When ordered Si0.25Sn0.75O2 (space group #12) is calculated with LDA, the unit cell volume (24 atoms) is 256.5 Å³.